First-principles data

Calculations on AlZnZr [#187] with r2SCAN yield a spectral position of the reflectivity minimum of 420 nm and a reflectivity at the dip of 41 %.

Calculations on CoDy2BaO5 [#71] with HSE06 (remark: 4f levels left out) yield a theoretical band gap of 3.18 eV.

With r2SCAN, we obtain for Am2Ge [#189] an Am 6d contribution to N(E_F) in states per eV per Am atom of 0.43, an Am 5f contribution to N(E_F) in states per eV per Am atom of 0.61, a Ge 4s contribution to N(E_F) in states per eV per Ge atom of 0.019 and a Ge 4p contribution to N(E_F) in states per eV per Ge atom of 0.23.

Calculations on RuLiRbCl6 [#149] with r²SCAN+rVV10 yield a μ_0M_s of 0.094 T.

Calculations on GaAgGeSe4 [#82] with r²SCAN+rVV10 yield an electron effective mass in the ab plane of 0.17 m₀ and an electron effective mass m_e* along the c direction of 0.27 m₀.

With HSE06, we obtain for K23TlC12N24 [#8] a theoretical band gap of 4.28 eV.

With r2SCAN, we obtain for the D019 InNi3(10-10) surface (In termination above Ni) a half the trace of the surface stress tensor (tensile positive) of 2.0 N/m.

With r2SCAN, we obtain for IrNbCa [#129] a cell volume per atom of 23.4 Å³/atom.